{"formula": "KAg2SbS4", "sg": "I-42m", "xc": "r2SCAN+rVV10", "energy offset between the first and second valence bands [eV]": 1.17}